DFT results

hexagonal scandium monosulphide (space group P63/mmc)
functional: vdW-DF-C09
density of states within about 0.4 eV of the Fermi level: 0.614 states/eV per atom

orthorhombic SnCdCu2Se2Te2 (space group Fmm2)
functional: PET-OMat-S (machine-learned potential)
bulk modulus: 48 GPa

t-ZrO2(001) on top of NaMgAs(001)
functional: r2SCAN+rVV10 with HSE06 band edges
valence offset (film less substrate): -5.17 eV
conduction offset (film less substrate): -1.23 eV

CuGaAl4 (space group C2/m)
functional: DFT-r2SCAN
resistivity times mean free path along worst axis: 8.22 ×10⁻¹⁶ Ω m²